Calculated properties

## BaInSb [P3m1]
r²SCAN+rVV10 results
magnetic moment: 0.00 μB per formula unit

## PdGaOsAsTe2 [P2_1/c]
rev-vdW-DF2 results
net magnetic moment: 0.00 μB per formula unit

## Ca3LaSi8 [P-4m2]
DFT (r2SCAN) results
net magnetic moment: 0.00 μB/formula unit

## 1T-PdSe2 [P-3m1]
DFT (LDA) results
magnetic moment: 0.00 μB/formula unit

## SrRu2As2 [I4/mmm]
DFT (r2SCAN) results
magnetic moment per formula unit: 0.00 μB

## HfIrCoAl [F-43m]
vdW-DF-cx results
remark: other calculations of this phase find no net moment
magnetic moment: 0.96 μB per formula unit

## Hg2TeS [Pna2_1]
r²SCAN+rVV10 results
total magnetic moment: 0.00 μB/formula unit

## ilmenite NiTiO3 [R-3]
GAM results
remark: not the ground state
total spin moment: 2.0 μB/formula unit

## Ti3Pb [Pm-3n]
r²SCAN+rVV10 results
remark: another spin order may be lower
total magnetic moment: 3.43 μB per formula unit

## DyCl3 [C2/m]
r²SCAN+rVV10 results
remark: 4f moments left out
total spin moment per formula unit: 0.00 μB

## K2NbRuO6 [P4/mmm]
r²SCAN+SOC results
remark: other calculations of this phase find no net moment
magnetic moment: 2.72 μB per formula unit

## Rb2NpI2Cl4 [C2/m]
r²SCAN+rVV10 results
net moment per formula unit: 0.00 μB

## NbRhGe [Pnma]
r²SCAN+rVV10 results
net magnetic moment: 0.00 μB per formula unit

## MnCrCl6 [C2]
r²SCAN+U+rVV10 results
net magnetic moment: 0.00 μB per formula unit

## CrAu3 [Pm-3m]
DFT (LDA) results
total magnetic moment per formula unit: 4.47 μB

## ScInS2 [R-3m]
DFT (r2SCAN) results
magnetic moment: 0.00 μB/formula unit